{"compound": "CaRhSi3", "space_group": "I4mm", "method": "r²SCAN", "Ca 3d partial density of states at the Fermi level per eV per Ca atom": 0.24, "Rh 4d partial density of states at the Fermi level per eV per Rh atom": 0.35, "Si 3p partial density of states at the Fermi level per eV per Si atom": 0.29}
{"compound": "Zr₂IrAl", "space_group": "P2₁/m, monoclinic", "method": "r²SCAN", "interband ε2 averaged over 800–2500 nm": 34}
{"compound": "Cu₂CdSiSe₃S", "space_group": "Pmn2₁, orthorhombic", "system": "temperature: 300", "method": "HSE06", "lattice thermal conductivity along the most conductive direction at room temperature from the Boltzmann transport equation with HSE06 [W/m-K]": 3.24, "orientation-averaged phonon thermal conductivity at room temperature excluding phonon-isotope scattering (BTE with the HSE06 hybrid functional) [W/m-K]": 2.99, "four-phonon scattering fraction for heat-carrying phonons at room temperature (BTE, HSE06) [%]": 13.3, "phonon mean free path at 50% cumulative lattice thermal conductivity at room temperature (BTE, HSE06) [nm]": 120.3, "a-axis lattice thermal conductivity at room temperature (BTE, HSE06) [W/m-K]": 3.18, "HSE06 phonon thermal conductivity in the b direction at room temperature from Boltzmann transport theory [W/m-K]": 2.47}
{"compound": "YCo₄Al", "space_group": "P6̄m2, hexagonal", "method": "r²SCAN", "bare Drude plasma energy [eV]": 4.24, "lowest bare plasma energy over all polarisations [eV]": 3.75, "lowest plasmon frequency [eV]": 15.32, "plasmonic figure of merit −ε′/ε″ at 633 nm": 0.44, "opaque-surface solar absorptance α_sol [%]": 34, "VLT (10 nm film) [%]": 24}
{"compound": "Zr₂Rh₂In", "space_group": "P4/mbm, tetragonal", "method": "PET-OMat-S (machine-learned potential)", "formation enthalpy [eV/atom]": -0.72}
{"compound": "Bi2Cu2Al2S3Cl8", "space_group": "P63/m", "method": "r2SCAN+rVV10", "mh* (ab plane) [m₀]": 0.46}
{"compound": "P4/nmm BiOCl(001) on Fd-3m Ge(100)", "method": "r2SCAN+rVV10 with HSE06 band edges", "valence band step from Ge to BiOCl [eV]": -3.66, "conduction band step from Ge to BiOCl [eV]": -0.973}
{"compound": "Y₂MnSe₄", "space_group": "Fd3̄m, cubic", "system": "(1 0 0) face, half a layer of Mn termination above Y₂Se₄, from the bulk band edges", "method": "r2SCAN+rVV10", "surface IP [eV]": 5.61}
{"compound": "Ca2Sn3O8", "space_group": "C2/m", "system": "+2% uniaxial strain along [010], other dimensions held", "method": "PBEsol", "wavenumber of the lowest-lying optical phonon at the Brillouin zone centre (negative if imaginary) [cm^-1]": 116.6, "orientationally averaged electronic relative permittivity εr,∞": 3.787, "direction-averaged n(0)": 1.946}
{"compound": "Y₄TeSe₅", "space_group": "C2/m, monoclinic", "method": "r2SCAN+rVV10", "elastic constant C11 [GPa]": 108, "elastic constant C12 [GPa]": 24.1, "elastic constant C13 [GPa]": 25.6, "elastic constant C22 [GPa]": 100, "elastic constant C23 [GPa]": 29.8, "elastic constant C33 [GPa]": 51.2}
{"compound": "Hf₂Ni₂InSb", "space_group": "I4̄2d, tetragonal", "method": "r²SCAN", "piezoelectric stress coefficient e33 maximized over crystal orientation [C m⁻²]": 0.08, "highest longitudinal piezoelectric charge constant d [pC/N]": 0.5, "maximum piezoelectric strain constant in shear [pC/N]": 0.9, "magnitude of dh [pC/N]": 0.0, "max. longitudinal piezo voltage constant g [mV m/N]": 2.3, "maximum k_t² [%]": 0.0}
{"compound": "AgSn2Bi", "space_group": "P4/mmm", "method": "r2SCAN+rVV10", "interband ε2 at 3 eV": 10, "interband ε2 at 5 eV": 3.2}